First-principles data

When a KBr(110) (Fm-3m)/NaCl(100) (Fm-3m) heterostructure is calculated with r2SCAN+rVV10 with HSE06 band edges, the valence-band edge of KBr above that of NaCl is 0.632 eV and the conduction-band edge of KBr above that of NaCl is -0.537 eV.
When a PbS(100) (Fm-3m)/CdSnP2(100) (I-42d) heterostructure is calculated with r2SCAN+rVV10 with HSE06 band edges, the valence-band edge of PbS above that of CdSnP2 is 1.27 eV.